First-principles data

Within PBEsol, Na2CdBr4 in Cmmm, orthorhombic (-0.75% axial strain in the [001] direction) is found to have an onset of the high-absorption region (α ≥ 10/μm) of 4.163 eV, a R(589 nm) of 10.89 %, a refractive index at 589 nm of 1.985, an optical constant k at λ = 589 nm of 0.000, a refractive index at 193 nm of 2.330 and an optical constant k at λ = 193 nm of 1.285.
Al2SeSBrCl in Pm, monoclinic ((2+2) SL) was studied in CAM-B3LYP (remark: doubtful: the k-mesh, or the interpolation on it, may be too coarse), where its onset of the high-absorption region (α ≥ 10/μm) equals 8.623 eV, its R(589 nm) equals 8.069 %, its refractive index at 589 nm equals 1.794, its refractive index at 193 nm equals 2.023 and its optical constant k at λ = 193 nm equals 0.000.